First-principles data

r2SCAN gives Na2SrP4O12 (P4/nbm) (T = 300 K) a thermal diffusivity due to phonons of 0.96 mm²/s and a CV/V of 2.15 MJ/(m³ K).